Calculated properties

[r²SCAN] MgCu8In3 in P3m1: D(EF) = 0.24 per eV per atom
[r2SCAN+rVV10] ordered YTe0.75S0.25 in Cmmm: D(EF) = 0.37 per eV per atom